Computed values

crystal  functional  remark  result
I4/m Hf5Te4(110) on Pm-3m Ti3AlN(100)  r2SCAN+rVV10  -  ideal work of separation 1.70 J/m^2; closest atomic contact across the interface 2.69 angstrom; contact potential difference Φ(Hf5Te4) − Φ(Ti3AlN) -0.65 eV
Ba(110) on C-ended WC(0001) (tungsten carbide structure)  r2SCAN+rVV10  -  ideal work of separation 3.30 J/m^2; adhesion work (no more than twice the surface energy of the metal) 0.80 J/m^2; contact angle 0 deg; interfacial spacing d 2.01 angstrom
hexagonal MoTe2 (0001) deposited on paraelectric BaAl2O4 (0001)  r2SCAN+rVV10  -  ideal work of separation 0.413 J/m^2; closest atomic contact across the interface 3.11 angstrom; interface dipole barrier -0.273 eV
trigonal Sm2O2S (01-11) deposited on orthorhombic SrNb6O16 (010)  r2SCAN+rVV10  -  ideal work of separation 1.36 J/m^2; closest atomic contact across the interface 1.97 angstrom; interface dipole barrier -0.930 eV
rhombohedral AgInO2 (01-12) deposited on cubic Si (111), lattice match 2  r2SCAN+rVV10  -  ideal work of separation 2.24 J/m^2; closest atomic contact across the interface 1.67 angstrom; interface dipole barrier -0.392 eV
tetragonal Nb3Si2 (110) deposited on hcp Er (0001)  r2SCAN+rVV10  -  ideal work of separation 4.05 J/m^2; closest atomic contact across the interface 2.86 angstrom; contact potential difference Φ(Nb3Si2) − Φ(Er) 1.25 eV
tetragonal TiAl (101) deposited on orthorhombic InSbS3 (001)  r2SCAN+rVV10  this method failed a lab check: work of separation  ideal work of separation 1.96 J/m^2
tetragonal Zr3GeO8 (101) deposited on cubic SiGe (110)  r2SCAN+rVV10  -  ideal work of separation 1.67 J/m^2; closest atomic contact across the interface 1.65 angstrom; interface dipole barrier -0.669 eV
P63/mmc Ru(10-10) on I-42d ZnCN2(110), fit 2  r2SCAN+rVV10  this method failed a lab check: work of separation  ideal work of separation 1.40 J/m^2
orthorhombic Ca2SiO4 (100) deposited on cubic RbBr (110)  r2SCAN+rVV10  -  ideal work of separation 1.15 J/m^2; closest atomic contact across the interface 2.86 angstrom; interface dipole barrier -0.491 eV
Rh(111) on In2O3(110) (bixbyite structure)  r2SCAN+rVV10  this method failed a lab check: a work of adhesion's change between two substrates  ideal work of separation 1.87 J/m^2; adhesion work (no more than twice the surface energy of the metal) 1.87 J/m^2; contact angle 107 deg
hexagonal Nb3S4 (10-10) deposited on tetragonal AgGaS2 (101)  r2SCAN+rVV10  this method failed a lab check: work of separation  ideal work of separation 1.10 J/m^2
cubic LaRu2 (111) deposited on rhombohedral Sb2Te3 (0001)  r2SCAN+rVV10  this method failed a lab check: work of separation  ideal work of separation 2.30 J/m^2
I4/mmm In(110) on I222 Ag2BaSnS4(010), fit 3  r2SCAN+rVV10  this method failed a lab check: work of separation  ideal work of separation 0.488 J/m^2
rhombohedral GeTe (11-20) deposited on hexagonal Si3N4 (11-20)  r2SCAN+rVV10  -  ideal work of separation 1.69 J/m^2; closest atomic contact across the interface 1.94 angstrom; interface dipole barrier -2.31 eV
cubic Pd13Te3 (111) deposited on fcc Cu (111), lattice match 2  r2SCAN+rVV10  -  ideal work of separation 2.97 J/m^2; closest atomic contact across the interface 2.45 angstrom; contact potential difference Φ(Pd13Te3) − Φ(Cu) -0.289 eV